Simulation summary

Crystal  Space group  System  Theory  Remark  Result
Cs₃SI  Pnma, no. 62  -  r2SCAN+rVV10  -  cesium 5p occupation number per atom 6.0; Cs 5p-band center vs. VBM (occupied states) -8.50 eV; sulfur 3p occupation number per atom 5.4; S 3p-band center vs. VBM (occupied states) -0.18 eV; iodine 5p occupation number per atom 5.7; I 5p-band center vs. VBM (occupied states) -2.55 eV
Li₂BaAsP  I4mm, no. 107  -  r²SCAN  -  calculated smallest direct gap 0.74 eV
clinopyroxene CaFeSi₂O₆  -  -  r2SCAN+U  -  EFG V_zz (Ca) 3.85 ×10²¹ V/m²; η of the EFG at Ca 0.88; absolute value of eQV_zz/h at the calcium nucleus 3.80 MHz; maximum calcium nuclear quadrupole resonance (NQR) frequency 0.746 MHz; EFG V_zz (Fe) 19.2 ×10²¹ V/m²; η of the EFG at Fe 0.22
AgIrS₂  R3̄m, no. 166  -  r²SCAN  -  effective hole mass parallel to the ab plane 1.0 m_0; hole effective mass along c 0.53 m_0
Ti2V2ZnAlC2  Imm2  -  MACE-MPA-0 (machine-learned potential)  -  formation enthalpy -0.56 eV/atom
K₂PmDySe₄  P2/m, no. 10  -  HSE06  4f levels left out  calculated band gap 2.64 eV
RuO₂  P4₂/mnm, no. 136  sheared by +1.12% between the [100] and [001] axes  PBEsol  -  electron-phonon mass enhancement parameter λ 0.895; electron mean free path (EMFP) at 300 K 4.356 nm
LaPdIn2Si  Imm2  -  HSEsol  -  volume per atom 21.4 Å^3/atom
C15 CePt₂  -  -  HSE06  -  density of states within about 0.4 eV of the Fermi energy 1.371 states/eV per atom; largest local spin magnetic moment μ_spin 0.003 μ_B
MnCoB₂  Pmma, no. 51  -  r²SCAN  -  formation enthalpy -0.31 eV/atom
MgGa₂GeN₄  I4̄2m, no. 121  -  r²SCAN  -  volume per atom 11.5 Å^3/atom
R3c BiAlO₃(112̄0) on R3̄c LaAlO₃(101̄4)  -  -  r2SCAN+rVV10  -  shortest interatomic distance across the interface 1.87 Å